We ran r2SCAN on Sr2PdAl2Ga (space group P-6m2) and found that its unit-cell volume (6 atoms) is 156.9 Å³.
When MnCo5Ga4 (space group P4/mmm) is calculated with r2SCAN, the unit-cell volume (10 atoms) is 117.0 Å³.
When Al2SeS (space group R3m) is calculated with PBE+D3, the unit-cell volume (hexagonal axes, 12 atoms) is 281.7 Å³.
We ran r²SCAN+rVV10 on KW3Si6 (space group C2/m) and found that its unit-cell volume (80 atoms) is 1514 Å³.
We ran HSE06+D3 on Hf2SSe3 (space group P2/m) and found that its unit-cell volume is 299.3 Å³, its number of atoms in the cell is 12 and its volume per atom is 24.94 Å³.
We ran HSE06+D3(BJ) on C2H4N2S2 (space group P2_1/c) and found that its unit-cell volume is 243.4 Å³ and its number of formula units Z is 2.
When AlB5N6 (space group P-6m2) is calculated with PBE+D3(BJ), the unit-cell volume (12 atoms) is 122.3 Å³.
When CsHPo (space group Amm2) is calculated with r²SCAN+rVV10, the unit-cell volume is 435.4 Å³ and the number of atoms in the cell is 12.